DFT results

Compound; Space group; Functional; Estimated position of the lowest-energy 4f–5d absorption of trivalent cerium [eV]
Li8Sr3Ca3CuP3N12; P2_1, No. 4; r²SCAN+U ΔSCF, scaled to measurement; 1.72